DFT results

Co2 Mn1 Ni6 Pd3 (space group Pm) | DFT (PBEsol) | cell volume V (12 atoms) 141.2 Å³
KInO2 (space group P63/mmc) | MACE-MPA-0 (machine-learned potential) | cell volume V 121.3 Å³ | number of formula units Z 2
Sn3SiC4 (space group P-43m) | optB88-vdW | unit cell volume (8 atoms) 119.0 Å³
Co2 Ge1 Si2 W1 (space group P4mm) | PET-OMat-S (machine-learned potential) | cell volume 75.16 Å³ | number of atoms in the cell 6
Ag1 Au1 K6 O2 (space group P-6m2) | DFT (PBEsol) | cell volume 307.5 Å³ | number of atoms in the cell 10
LiOH·H2O (space group Ama2) | r²SCAN+rVV10 | volume of the unit cell 175.9 Å³ | number of formula units Z 4 | volume per atom 7.330 Å³
Ga2 Ge5 Y4 (space group P2/m) | r2SCAN meta-GGA | unit cell volume (11 atoms) 233.5 Å³ | volume per atom 21.23 Å³
Cr2 Mg1 O5 (space group Cmcm) | PET-OMat-S (machine-learned potential) (remark: doubtful: it relaxed to a cell whose proportions differ from the given one's by over 8%) | volume of the unit cell 418.9 Å³ | number of formula units Z 4 | volume per atom 13.09 Å³
Nb2 Si2 V1 (space group P4/mbm) | PET-OMat-S (machine-learned potential) | cell volume 152.0 Å³ | number of formula units Z 2
Ga2 N1 (space group P2_1) | r2SCAN meta-GGA | unit-cell volume (Z = 16) 674.9 Å³ | volume per atom 14.06 Å³
Bi1 In1 Mg1 Sn1 (space group P4mm) | r²SCAN+rVV10 | volume of the conventional unit cell (4 atoms) 105.8 Å³
Ag3 Cl4 Cs2 I2 Li1 (space group P1) | r2SCAN meta-GGA | unit cell volume (Z = 1) 397.1 Å³
rock-salt YTe (space group Fm-3m) | r2SCAN meta-GGA | unit cell volume (8 atoms) 234.3 Å³
demicheleite-(Cl) (BiSCl) (space group Pnma) | r²SCAN+rVV10 | volume of the conventional unit cell 316.2 Å³ | number of formula units Z 4 | volume per atom 26.35 Å³
Hf1 Li2 O6 W1 (space group R3) | r2SCAN meta-GGA | cell volume V (hexagonal axes) 318.6 Å³ | number of formula units Z 3
Al1 N1 Sc3 (space group P6_3/mmc) | MACE-MPA-0 (machine-learned potential) | unit cell volume 179.3 Å³ | number of formula units Z 2